First-principles data

According to DFT (r2SCAN), tetragonal IrLaCa₂Ba [P4/mmm] has a second-largest principal plasma energy ħω_p as a fraction of the largest of 0.97, an integrated solar absorptance A_sol of an optically flat surface of 43 %, a luminous transmittance in daylight (10 nm film) of 38 %, a localised surface plasmon Q factor (−ε1/ε2) for 633 nm light of 0.40, a R(633 nm) of 59 % and a reflectance contrast between polarisations at 633 nm of 1 points.
At the DFT (r2SCAN) level, fct PtFe shows a second-largest principal plasma energy ħω_p as a fraction of the largest of 1, an integrated solar absorptance A_sol of an optically flat surface of 38 %, a luminous transmittance in daylight (10 nm film) of 15 %, a localised surface plasmon Q factor (−ε1/ε2) for 300 nm light of 0.39, a R(300 nm) of 52 % and a reflectance contrast between polarisations at 300 nm of 0 points.